Q: What does PBEsol give for Mn3NiSi4 [No. 146]?
A: The conventional cell volume (hexagonal axes, Z = 3) is 265.6 Å³ and the volume per atom is 11.07 Å³.

Q: What does PBEsol give for TaRh2 [Cmcm]?
A: The unit cell volume (Z = 4) is 177.5 Å³.

Task: estimate the PBEsol result for LiEr3Ir2 [P4/mmm].
Answer: cell volume 125.3 Å³ and number of atoms in the cell 6

Task: estimate the HSE06 result for Nb4SnAuC2 [No. 12].
Answer: unit cell volume 487.3 Å³ and number of atoms in the cell 32

Task: estimate the PBEsol result for V3GeSi5 [No. 107].
Answer: conventional cell volume (Z = 2) 230.6 Å³ and volume per atom 12.81 Å³

Q: What does PBEsol give for Ga3N2As [No. 146]?
A: The volume of the conventional unit cell (hexagonal axes, 36 atoms) is 527.3 Å³.

Task: estimate the PET-OMAD-S (machine-learned potential) result for zinc-blende Si0.5Ge0.5 [No. 216].
Answer: unit-cell volume 169.6 Å³, number of atoms in the cell 8 and volume per atom 21.20 Å³

Q: What does r2SCAN give for Sc4CuC2Sb [P-6m2]?
A: The cell volume V is 135.6 Å³ and the number of formula units Z is 1.